First-principles data

[r²SCAN and r²SCAN+rVV10] tetragonal Be(H2PO2)2 (space group P4_12_12, tetragonal): high-frequency dielectric constant = 2.46, ionic part of the relative permittivity = 1.60, refractive index = 1.57, optical birefringence = 0.018, below-bandgap Fresnel reflectance = 0.049, electronic part of the polarisability (αel) = 9.29 Å³ per formula unit
[r²SCAN+U] AgCrO2 (space group P2/c), at 600 K: frequency at 50% cumulative lattice thermal conductivity = 134 cm-1, frequency at 90% cumulative lattice thermal conductivity = 303 cm-1
[DFT-r2SCAN] AgIn4SnS8 (space group R3m): unscreened intraband plasma energy = 2.04 eV, minimum principal-axis bare plasma energy ħω_p,min = 1.84 eV, lowest plasmon energy = 16.08 eV, interband absorption onset energy = 0.50 eV, solar absorptivity of the opaque material = 78 %, T_vis of a 10 nm film = 81 %
[r²SCAN with HSE06 band edges] dicopper antimonide–aluminum nitride (000-1) interface (remark: this method failed its lab check): n-SBH = 3.54 eV, p-SBH = 2.07 eV